Simulation summary

With rVV10, we obtain for a nanosheet of 16H polytype of cadmium diiodide (space group No. 186) (1L) a cleaving energy of 0.3 J/m2.